DFT results

formula & symmetry & theory & Kurtz–Perry effective second-harmonic generation coefficient d$_{KP}$ [pm/V] & maximum second-order NLO coefficient d for co-polarized fundamental and SH waves [pm/V] & Miller's delta [pm/V] \\
\hline
orthorhombic calcium pyrotantalate & #36 & r²SCAN & 1.14 & 1.73 & 0.036 \\
tetragonal Sn$_2$BeMgAs$_4$ & #82 & r²SCAN & 67.4 & 92.1 & 0.068 \\